First-principles data

When InP with 4×10¹³ cm⁻³ Be at +0.6% strain is calculated with VASP (r2SCAN) (remark: the next with an even envelope), the spacing to the next energy level is 25.7 meV.

When InP at strain ε = +0.6% (Mg content 2.3×10¹³ cm⁻³) is calculated with VASP (PBEsol) (remark: the next with an even envelope), the spacing to the next energy level is 21.3 meV.

When GaAs:Zn (N_Zn = 1.1×10¹⁵ cm⁻³, ε = +0.51%) is calculated with VASP (r2SCAN) (remark: the next with an even envelope), the spacing to the next energy level is 16.6 meV.